Q: What does DFT-r2SCAN give for tetragonal PdLiH2 (space group P4/mmm)?
A: The enthalpy of formation is -0.38 eV atom⁻¹.